Simulation summary

baddeleyite-type tantalum oxynitride, Si substituting for N by r2SCAN with HSE06 band edges → (3+/2+) charge transition level above the VBM 2.39 eV, (3+/2+) charge transition level below the CBM 0.73 eV
monoclinic AlCuTeSe (space group Cc, #9), F substituting for Se by HSE06 (remark: further charges may be stable) → (+/-) charge transition level above the VBM 1.40 eV, (+/-) charge transition level below the CBM 0.76 eV
tetragonal ZrMgN2 (space group I41/amd, #141), Ni substituting for Zr by HSE06 (remark: further charges may be stable) → (0/-) charge transition level above the VBM 0.21 eV, (0/-) charge transition level below the CBM 1.38 eV, (-/2-) charge transition level above the VBM 0.51 eV, (-/2-) charge transition level below the CBM 1.09 eV
Ca2SnO4 (space group Imma), Al on Sn's site by r2SCAN with HSE06 band edges (remark: further charges may be stable) → (0/-) charge transition level above the VBM 1.49 eV, (0/-) charge transition level below the CBM 2.25 eV
ordered Hf0.5Zr0.5O2 (space group Pc, #7), O self-interstitial complexed with an O self-interstitial, ordered alloy structure by HSE06 (remark: the host may rearrange around O_i–O_i(+4); O_i–O_i(+4) may not be converged) → (4+/2+) charge transition level above the VBM 0.83 eV, (4+/2+) charge transition level below the CBM 4.76 eV
Ba13Sn8Si6As22 (space group I-42m), In on Sn's site by HSE06 → (+/0) charge transition level above the VBM 0.20 eV, (+/0) charge transition level below the CBM 0.98 eV, (0/-) charge transition level above the VBM 0.44 eV, (0/-) charge transition level below the CBM 0.73 eV
2H-molybdenum(IV) sulfide, N substituting for S complexed with F substituting for S by r2SCAN → (0/-) charge transition level above the VBM 0.95 eV
trigonal Zn2MgN2 (space group P-3m1, #164), Li substituting for Mg by r2SCAN with HSE06 band edges → (0/-) charge transition level above the VBM 0.01 eV, (0/-) charge transition level below the CBM 1.44 eV
tetragonal GaMg2CuS4 (space group I-42m, #121), Zn substituting for Ga by r2SCAN with HSE06 band edges (remark: further charges may be stable) → (0/-) charge transition level above the VBM 0.71 eV, (0/-) charge transition level below the CBM 2.25 eV
1T-titanium(IV) sulfide, S self-interstitial by DD-RSH-CAM (remark: further charges may be stable) → (4+/0) charge transition level above the VBM 0.38 eV, (4+/0) charge transition level below the CBM 0.25 eV
hexagonal magnesium imide (space group P6/m, #175), Sc substituting for Mg, 6j site at (0.07, 0.43, 0) by r2SCAN with HSE06 band edges (remark: further charges may be stable) → (+/0) charge transition level above the VBM 3.39 eV, (+/0) charge transition level below the CBM 0.12 eV
amorphous N57.14Si42.86, As substituting for N, averaged over sites by HSE06 (remark: this method failed its lab check in oxides; a learned potential made the glass) → (+/0) charge transition level above the VBM 0.51 eV, (+/0) charge transition level below the CBM 3.70 eV
h-boron nitride (space group P63/mmc, #194), vacant B site complexed with Be substituting for B by PBE0 (remark: Be_B–v_B(0) can rearrange into a lower defect; Be_B–v_B(0) has rearranged away from the named sites; Be_B–v_B can rearrange into a lower defect) → (0/-) charge transition level above the VBM 2.22 eV
monoclinic WYN3 (space group P21/m, #11), vacant N site, 2e Wyckoff site, (x, y, z) = (0.56, 0.25, 0.66) by DD-RSH-CAM (remark: further charges may be stable) → (3+/2+) charge transition level above the VBM 1.77 eV, (3+/2+) charge transition level below the CBM 0.99 eV, (2+/+) charge transition level above the VBM 1.78 eV, (2+/+) charge transition level below the CBM 0.98 eV
monoclinic gallia, N substituting for O complexed with Li substituting for Ga by HSE06 → (3+/2+) charge transition level above the VBM 1.85 eV, (3+/2+) charge transition level below the CBM 2.33 eV, (2+/+) charge transition level above the VBM 2.02 eV, (2+/+) charge transition level below the CBM 2.16 eV, (+/0) charge transition level above the VBM 2.28 eV, (+/0) charge transition level below the CBM 1.91 eV
sapphire (aluminium oxide), La substituting for Al complexed with Ge substituting for Al by PBE0 (remark: some electrons of Ge_Al–La_Al(-3) may be the host's own) → (-/3-) charge transition level above the VBM 7.84 eV
tetragonal In5AgSe8 (space group P-42m, #111), Sr substituting for Ag by r2SCAN+rVV10 with HSE06 band edges → (+/0) charge transition level above the VBM 1.17 eV, (+/0) charge transition level below the CBM 0.02 eV
monoclinic ZrO2 (space group P21/c), Mg on Zr's site next to interstitial F by PBE0 (remark: Mg_Zr–F_i(-1) can rearrange into a lower defect; Mg_Zr–F_i can rearrange into a lower defect) → (-/3-) charge transition level above the VBM 2.52 eV
trigonal Ba3P6O6N8 (space group P-3, #147), Sm substituting for Ba, 1a site at (0, 0, 0) by r2SCAN with HSE06 band edges (remark: 4f levels left out) → (+/-) charge transition level above the VBM 3.41 eV, (+/-) charge transition level below the CBM 2.62 eV, (-/3-) charge transition level above the VBM 3.93 eV
orthorhombic ZnCd2O3 (space group Imm2, #44), vacant O site, Wyckoff position 2b at (0, 0.5, 0.72) by DD-RSH-CAM (remark: further charges may be stable) → (2+/+) charge transition level above the VBM 1.74 eV, (2+/+) charge transition level below the CBM 0.04 eV, (+/0) charge transition level above the VBM 1.75 eV, (+/0) charge transition level below the CBM 0.03 eV
orthorhombic TiGeO4 (space group Cmmm, #65), Cl substituting for O, 4h position, fractional coordinates 0.2, 0, 0.5 by HSE06 (remark: further charges may be stable) → (+/0) charge transition level above the VBM 2.85 eV, (+/0) charge transition level below the CBM 0.05 eV
tetragonal AlZn2CuTe4 (space group I-42m, #121), N substituting for Te by HSE06 → (0/-) charge transition level above the VBM 0.05 eV, (0/-) charge transition level below the CBM 2.20 eV
orthorhombic BiSrO2Br (space group Cmcm, #63), Se substituting for Br by r2SCAN with HSE06 band edges → (+/0) charge transition level above the VBM 0.54 eV, (+/0) charge transition level below the CBM 3.72 eV, (0/-) charge transition level above the VBM 1.17 eV, (0/-) charge transition level below the CBM 3.08 eV
monoclinic Zn2Sr2As3 (space group C2/m, #12), C substituting for As, 4i site at (0.11, 0, 0.96) by HSE06 → (0/-) charge transition level above the VBM 0.02 eV, (0/-) charge transition level below the CBM 0.64 eV
HfO2 (space group Pca21), Ta on Hf's site next to Zr on Hf's site by r2SCAN (remark: some electrons of Ta_Hf–Zr_Hf(-4) may be the host's own; some electrons of Ta_Hf–Zr_Hf(-5) may be the host's own; Ta_Hf–Zr_Hf(-5) may not be converged) → (4-/5-) charge transition level above the VBM 4.80 eV
2H-MoSeS (space group P63mc), Se on Mo's site by DD-RSH-CAM → (+/0) charge transition level above the VBM 0.01 eV, (+/0) charge transition level below the CBM 1.33 eV, (0/-) charge transition level above the VBM 0.71 eV, (0/-) charge transition level below the CBM 0.62 eV
cuprite dicopper oxide, interstitial H complexed with Cl substituting for O by HSE06 → (2+/+) charge transition level above the VBM 0.17 eV, (2+/+) charge transition level below the CBM 1.86 eV, (+/0) charge transition level above the VBM 0.39 eV, (+/0) charge transition level below the CBM 1.64 eV, (0/-) charge transition level above the VBM 1.72 eV, (0/-) charge transition level below the CBM 0.31 eV
low-temperature monoclinic bismuth(III) phosphate, N substituting for O, 4e Wyckoff site, (x, y, z) = (0.35, 0.6, 0.04) by HSE06 (remark: further charges may be stable) → (3+/2+) charge transition level above the VBM 0.81 eV, (3+/2+) charge transition level below the CBM 4.52 eV, (2+/+) charge transition level above the VBM 1.29 eV, (2+/+) charge transition level below the CBM 4.04 eV, (+/-) charge transition level above the VBM 1.69 eV, (+/-) charge transition level below the CBM 3.64 eV
orthorhombic Hf3O3N2 (space group Cmcm, #63), vacant O site, site (0, 0.04, 0.12), multiplicity 8, Wyckoff letter f by HSE06 (remark: further charges may be stable) → (2+/+) charge transition level above the VBM 2.29 eV, (2+/+) charge transition level below the CBM 2.29 eV, (+/0) charge transition level above the VBM 2.88 eV, (+/0) charge transition level below the CBM 1.70 eV, (0/-) charge transition level above the VBM 4.35 eV, (0/-) charge transition level below the CBM 0.23 eV
monoclinic ordered CuGaTe1.5S0.5 (space group C2, #5), Mg substituting for Ga by r2SCAN+rVV10 with HSE06 band edges → (0/-) charge transition level above the VBM 0.04 eV, (0/-) charge transition level below the CBM 1.44 eV
orthorhombic BaSi2O2N2 (space group Pbcn, #60), C substituting for N by r2SCAN with HSE06 band edges → (+/0) charge transition level above the VBM 0.74 eV, (+/0) charge transition level below the CBM 3.69 eV, (0/-) charge transition level above the VBM 2.27 eV, (0/-) charge transition level below the CBM 2.16 eV
orthorhombic ZnDy2S4 (space group Pnma, #62), vacant S site, on the 8d position, fractional coordinates 0.17, 0.52, 0.25 by r2SCAN with HSE06 band edges (remark: further charges may be stable; 4f levels left out) → (2+/0) charge transition level above the VBM 1.99 eV, (2+/0) charge transition level below the CBM 1.33 eV